First-principles data

formula  symmetry  theory  remark  result
Ta₃W₂Mo₃  Immm, no. 71  r2SCAN  -  elastic constant (C11) 459 GPa; elastic constant (C12) 166 GPa; elastic constant (C13) 157 GPa; elastic constant (C22) 398 GPa; elastic constant (C23) 213 GPa; elastic constant (C33) 410 GPa
NaSi₂O₄(OH)·H₂O  Fdd2, no. 43  r2SCAN  -  elastic constant (C44) 24.8 GPa; elastic constant (C55) 21.9 GPa; elastic constant (C66) 58.5 GPa
ZrMoO₅  C2/c, no. 15  r2SCAN  -  elastic constant (C11) 168 GPa; elastic constant (C12) 21.6 GPa; elastic constant (C13) 69.5 GPa; elastic constant (C22) 17.7 GPa; elastic constant (C23) 3.9 GPa; elastic constant (C33) 155 GPa
wurtz-stannite Ag₂CdGeS₄  -  r2SCAN  -  elastic constant (C44) 12.9 GPa; elastic constant (C55) 14.4 GPa; elastic constant (C66) 13.3 GPa
Ta3Se2  Aem2  r²SCAN+rVV10  -  elastic constant (C44) 60.7 GPa; elastic constant (C55) 67.2 GPa; elastic constant (C66) 58.1 GPa
K₂ReH₉  P6̄2m, no. 189  r2SCAN  -  elastic constant (C11) 33.3 GPa; elastic constant (C12) 15.7 GPa; elastic constant (C13) 12.0 GPa; elastic constant (C33) 30.4 GPa; elastic constant (C44) 9.9 GPa
Sr2InGeS5  Cmc21  r2SCAN  -  elastic constant (C11) 123 GPa; elastic constant (C12) 37.1 GPa; elastic constant (C13) 27.0 GPa; elastic constant (C22) 63.1 GPa; elastic constant (C23) 37.2 GPa; elastic constant (C33) 58.0 GPa
CaMg₁₁Pd  C2/m, no. 12  r2SCAN  -  elastic constant (C11) 72.3 GPa; elastic constant (C12) 26.3 GPa; elastic constant (C13) 25.9 GPa; elastic constant (C22) 64.2 GPa; elastic constant (C23) 37.7 GPa; elastic constant (C33) 63.8 GPa
ordered Sr₀.₅Ca₀.₅NiIn₂  Amm2, no. 38  r2SCAN  -  elastic constant (C44) 31.8 GPa; elastic constant (C55) 30.2 GPa; elastic constant (C66) 54.6 GPa
Mg₂Pd₃Cu  P3̄m1, no. 164  r2SCAN  elastically unstable  elastic constant (C11) 195 GPa; elastic constant (C12) 105 GPa; elastic constant (C13) 73.0 GPa; elastic constant (C33) 227 GPa; elastic constant (C44) 23.3 GPa; elastic constant (C14) -36.4 GPa
Y₂Sc₂Sn₂O  I4/mmm, no. 139  r2SCAN  -  elastic constant (C11) 151 GPa; elastic constant (C12) 68.3 GPa; elastic constant (C13) 55.0 GPa; elastic constant (C33) 125 GPa; elastic constant (C44) 39.7 GPa; elastic constant (C66) 85.2 GPa
CaPd₃P₂  C2/m, no. 12  r2SCAN  -  elastic constant (C46) 11.6 GPa